1. NaNiAsO4 [R-3, No. 148]: r2SCAN+rVV10 total spin moment 0.00 μB per formula unit
2. VMoSe2Te2 [P-6m2, No. 187]: HSE06 (remark: another spin order may be lower) total spin moment 1.00 μB per formula unit
3. Mg5Ni2O8 [Immm, No. 71]: r2SCAN+U total spin moment 0.00 μB per formula unit
4. InWO4 [Cmmm, No. 65]: r2SCAN (remark: the magnetic order is undecided) total spin moment 1.00 μB per formula unit
5. CoMn2(PO4)3 [P-1]: r2SCAN+U total spin moment 3.00 μB per formula unit
6. GdOI [P4/nmm, No. 129]: r2SCAN+rVV10 total spin moment 0.00 μB per formula unit
7. CeRh2Si2 [I4/mmm, No. 139]: r2SCAN total spin moment 0.00 μB per formula unit
8. KSmAg6Sc3NbO12 [P312, No. 149]: r2SCAN (remark: 4f moments left out) total spin moment 0.00 μB per formula unit
9. Co2NbSn [Fm-3m]: r2SCAN total spin moment 2.99 μB per formula unit
10. Sr2LaRuO6 [R-3, No. 148]: PBEsol (remark: other calculations of this phase find no net moment) total spin moment 3.0 μB per formula unit
11. Pb2VO4 [I4/mmm, No. 139]: TPSS (remark: other calculations of this phase find no net moment) total spin moment 0.99 μB per formula unit
12. Fe3CoPt3Ni5 [Pmmm]: r2SCAN (remark: another spin order may be lower) total spin moment 16.55 μB per formula unit
13. MoTcAlSi2 [I4mm, No. 107]: r2SCAN (remark: the magnetic order is undecided) total spin moment 0.57 μB per formula unit
14. MnCoSb [Fm-3m]: r2SCAN total spin moment 3.67 μB per formula unit
15. MnBi2FeO6 [R-3, No. 148]: LAK (remark: another spin order may be lower) total spin moment 7.34 μB per formula unit
16. La3Ge [P42/n]: PBEsol total spin moment 0.00 μB per formula unit
17. half-Heusler GdPtSb: r2SCAN total spin moment 0.00 μB per formula unit
18. SrCaCuH6 [P4/nmm, No. 129]: r2SCAN total spin moment 0.00 μB per formula unit
19. Ti3PtCo2 [P4/mmm, No. 123]: BLYP total spin moment 1.11 μB per formula unit
20. fergusonite holmium niobate: r2SCAN+rVV10 (remark: 4f moments left out) total spin moment 0.00 μB per formula unit
21. rutile molybdenum dioxide: PBEsol+SOC total spin moment 1.91 μB per formula unit
22. SnWO3F2 [P1, No. 1]: r2SCAN total spin moment 0.00 μB per formula unit
23. Sr2YbNbO6 [P21/c]: r2SCAN+D3 (remark: in its own antiferromagnetic order) total spin moment 0.00 μB per formula unit
24. K2MgZn5O7 [Pmn21, No. 31]: HSE06 total spin moment 0.00 μB per formula unit
25. Rb2Pd(NO2)2Cl2 [Cmce]: HSE06 total spin moment 0.00 μB per formula unit
26. BaPb3ZnF10 [I4mm, No. 107]: r2SCAN total spin moment 0.00 μB per formula unit
27. sodium yttrium carbonate (NaY(CO3)2) [R-3c, No. 167]: r2SCAN total spin moment 0.00 μB per formula unit
28. Pd2Ag5Cd [I4/mmm, No. 139]: PBE total spin moment 0.00 μB per formula unit
29. vanadomalayaite (CaVSiO5): r2SCAN+U (remark: the magnetic order is undecided) total spin moment 0.00 μB per formula unit
30. CsV2As2 [I4/mmm]: r2SCAN total spin moment 0.00 μB per formula unit
31. Ge2SiO6 [P21/c, No. 14]: r2SCAN total spin moment 0.00 μB per formula unit
32. molybdenum diphosphide (MoP2) [Cmc21, No. 36]: r2SCAN total spin moment 0.00 μB per formula unit